First-principles data

Compound	Space group	System	Functional	Result
P3 Pa2 Pt3 Sr1	#187	wavelength: 633, thickness: 10	r²SCAN	chroma C* 6; solar absorption efficiency of a flat surface 54 %; VLT of a 10 nm film 31 %; hyperbolic bandwidth 0.00 eV
In4SiP	P-3m1	wavelength: 532, thickness: 10	GGA-PBEsol	chroma C* 3; solar absorption efficiency of a flat surface 17 %; T_vis (daylight, 10 nm thick film) 22 %; hyperbolic bandwidth 0.00 eV; reflectance difference between polarizations at 532 nm 8 points
Ga1 Ge1 Pt1	#129	wavelength: 1240, thickness: 10	r²SCAN	chroma C* 11; solar absorption efficiency of a flat surface 31 %; T_vis (daylight, 10 nm thick film) 30 %; hyperbolic bandwidth 0.00 eV; reflectance difference between polarizations at 1240 nm 6 points
Cd2 Li2 Sr1	#139	wavelength: 230, thickness: 10	r2SCAN+rVV10	chroma C* 14; solar absorption efficiency of a flat surface 22 %; T_vis (daylight, 10 nm thick film) 58 %; hyperbolic bandwidth 0.00 eV; reflectance difference between polarizations at 230 nm 6 points
Au2 Si2 Y1	#139	wavelength: 633, thickness: 10	GGA-PBE	chroma C* 1; solar absorption efficiency of a flat surface 43 %; T_vis (daylight, 10 nm thick film) 21 %; hyperbolic bandwidth 0.00 eV; reflectance difference between polarizations at 633 nm 3 points
N3 Nb1 Y1 Zr1	#156	wavelength: 633, thickness: 10	GGA-PBEsol	chroma C* 22; solar absorption efficiency of a flat surface 32 %; VLT of a 10 nm film 46 %; hyperbolic bandwidth 0.18 eV